Computed values

- PbCa2SrSe4 [P2/m]: r2SCAN unit cell volume (Z = 1) 225.9 Å³, volume per atom 28.23 Å³
- Ta5H4S2 [I4/mmm]: r2SCAN unit cell volume 257.0 Å³, number of formula units Z 2
- Al2AgLiSe4 [I-4]: r2SCAN unit cell volume 382.4 Å³, number of atoms in the cell 16
- NbMo2WSe8 [P3m1]: r2SCAN+D3(BJ) cell volume V (12 atoms) 250.2 Å³, volume per atom 20.85 Å³
- Pd4FeMn [Cmmm]: r2SCAN volume of the conventional unit cell 174.0 Å³, number of atoms in the cell 12
- ordered Ga0.2In0.8N [I-4m2]: r2SCAN volume of the conventional unit cell (20 atoms) 293.7 Å³
- HgCu2BrCl2I [P1]: HSE06 cell volume V (Z = 1) 199.9 Å³, volume per atom 28.55 Å³
- hexagonal close-packed zirconium: RPBE conventional cell volume (2 atoms) 48.04 Å³
- AgKO [I4/mmm]: PBE unit cell volume (24 atoms) 554.5 Å³, volume per atom 23.10 Å³
- orthorhombic lanthanum tantalate: r2SCAN unit cell volume (Z = 4) 328.3 Å³, volume per atom 13.68 Å³
- Al3Ga4P3Sb4 [R3m]: PBEsol unit cell volume (hexagonal axes) 1050 Å³, number of formula units Z 3
- Bi13Te12Se4Cl8 [R-3m]: r2SCAN+rVV10 unit cell volume (hexagonal axes) 3625 Å³, number of atoms in the cell 111
- Bi2HgSrBa [Ima2]: MACE-MPA-0 (machine-learned potential) unit cell volume 781.4 Å³, number of atoms in the cell 20, volume per atom 39.07 Å³
- CaBe2Ge2-type Ni2ThP2: r2SCAN unit cell volume 151.1 Å³, number of formula units Z 2
- Ni9PtFeMn [P4mm]: r2SCAN unit cell volume (Z = 1) 136.1 Å³
- Al10Zn2CuNi2 [Amm2]: PBEsol unit cell volume (30 atoms) 460.5 Å³
- GeSi5N8 [I-4]: LDA cell volume V 270.9 Å³, number of formula units Z 2
- Au10PdCu [C2/m]: EAM (force field) cell volume (Z = 2) 392.9 Å³
- NiBrCl [Pmn21]: r2SCAN unit cell volume (6 atoms) 124.9 Å³, volume per atom 20.81 Å³
- CsCl-type iron monoaluminide: r2SCAN conventional cell volume 23.13 Å³, number of atoms in the cell 2, volume per atom 11.57 Å³
- ReZr8 [C2/m]: r2SCAN unit cell volume 397.6 Å³, number of formula units Z 2
- Li6PAs [P-6m2]: optB86b-vdW unit cell volume (8 atoms) 122.0 Å³, volume per atom 15.25 Å³
- V2Ta2CN [P3m1]: SOGGA cell volume (6 atoms) 71.75 Å³
- K2CaIBr3 [Cm]: SevenNet-l3i5+D3(BJ) (machine-learned potential) cell volume V 478.0 Å³, number of formula units Z 2
- γ′-trinickel aluminide [Pm-3m]: PBEsol unit-cell volume (4 atoms) 43.58 Å³
- Ni2Cu2PdSc [Imm2]: HSEsol cell volume (12 atoms) 152.7 Å³
- PbGe [F-43m]: AM05 unit-cell volume (8 atoms) 260.5 Å³
- Al2GaIn3P2As4 [P1]: PBEsol volume of the conventional unit cell (12 atoms) 292.8 Å³
- Al2In3Sb5 [I-4m2]: r2SCAN conventional cell volume 655.8 Å³, number of formula units Z 2
- Cu3Ir4Si2 [P-3m1]: HISS unit cell volume (9 atoms) 112.4 Å³
- Mg6Te5S [P31m]: PET-OMat-S (machine-learned potential) cell volume V (Z = 1) 387.3 Å³, volume per atom 32.27 Å³
- Sn3Se2I2 [C2/m]: r2SCAN+rVV10 volume of the conventional unit cell 478.3 Å³, number of formula units Z 2